* monoclinic NaInGe$_{2}$O$_{6}$(11$\bar{1}$) surface (C2/c, No. 15), NaO termination above Ge, from the bulk band edges: HSE06 valence band maximum below the vacuum level 8.13 eV
* hexagonal Cs$_{3}$In$_{2}$Br$_{9}$(10$\bar{1}$0) surface (P6$_{3}$/mmc, No. 194), half a layer of Cs termination above Br, from the bulk band edges: r²SCAN+rVV10 valence band maximum below the vacuum level 6.36 eV
* orthorhombic AgBiZrS$_{4}$(110) surface (Imma, No. 74), half a layer of Ag termination above S, from the bulk band edges: HSE06 valence band maximum below the vacuum level 5.67 eV
* α-AgSbS2 (C2/c), (101) surface, ending in half a plane of Ag over S, from the bulk band edges: r2SCAN valence band maximum below the vacuum level 5.14 eV
* orthorhombic K$_{2}$PdSe$_{2}$(011) surface (Immm, No. 71), K termination above Se, from the bulk band edges: r²SCAN+rVV10 valence band maximum below the vacuum level 3.66 eV
* monoclinic Zn$_{3}$Ta$_{2}$O$_{8}$(110) surface (C2/c, No. 15): r2SCAN valence band maximum below the vacuum level 7.50 eV
* In$_{2}$Si$_{2}$P$_{3}$Br$_{3}$, 2D form, using the Al$_{2}$Si$_{2}$P$_{3}$Br$_{3}$ cell parameters: PBEsol (remark: doubtful) valence band maximum below the vacuum level 5.48 eV
* rhombohedral ScI$_{3}$ (R$\bar{3}$, No. 148), 2D form, 1 ML: vdW-DF2 valence band maximum below the vacuum level 6.51 eV
* monoclinic LiNdO$_{2}$(11$\bar{1}$) surface (P2$_{1}$/c, No. 14): r2SCAN (remark: 4f levels left out) valence band maximum below the vacuum level 4.24 eV
* monoclinic ordered RuSe$_{0.5}$S$_{1.5}$(010) surface (P2$_{1}$, No. 4), 2 S termination above 2 Ru, from the bulk band edges: r2SCAN valence band maximum below the vacuum level 5.39 eV
* triclinic La$_{6}$CrGe$_{2}$S$_{14}$(001) surface (P1, No. 1), S termination above S and La, from the bulk band edges: HSE06 valence band maximum below the vacuum level 5.44 eV
* monoclinic Ca(BrO$_{3}$)$_{2}$·H$_{2}$O(100) surface (P2$_{1}$/c, No. 14): r2SCAN valence band maximum below the vacuum level 7.29 eV